{"compound": "rhombohedral TlDySe₂", "space_group": "R3̄m", "method": "r2SCAN+rVV10", "unit cell volume (hexagonal axes, 12 atoms) [Å³]": 342.0}
{"compound": "Pd3InSn2", "space_group": "P-6m2", "method": "GGA-PBEsol", "unit cell volume (Z = 1) [Å³]": 120.2}
{"compound": "cubic FeOF", "space_group": "P2₁3", "method": "r2SCAN+U", "unit cell volume (12 atoms) [Å³]": 121.8}
{"compound": "trigonal Fr₂O", "space_group": "P3̄m1", "method": "r2SCAN+rVV10", "unit cell volume (3 atoms) [Å³]": 104.5}
{"compound": "monoclinic Fe₁₀SnSi", "space_group": "C2/m", "method": "SevenNet-l3i5 (machine-learned potential)", "unit cell volume [Å³]": 293.0, "number of formula units Z": 2, "volume per atom [Å³]": 12.21}
{"compound": "orthorhombic Fr₄Au₄SeS₃", "space_group": "Imm2", "method": "r²SCAN", "unit cell volume [Å³]": 877.3, "number of formula units Z": 2}
{"compound": "rhombohedral Ti₂Pt₂GeSi", "space_group": "R3m", "method": "LDA", "unit cell volume (hexagonal axes) [Å³]": 297.9, "number of atoms in the cell": 18, "volume per atom [Å³]": 16.55}
{"compound": "monoclinic Cs₂SnBrClI₂", "space_group": "C2/m", "method": "GGA-PBEsol", "unit cell volume [Å³]": 602.5, "number of formula units Z": 2}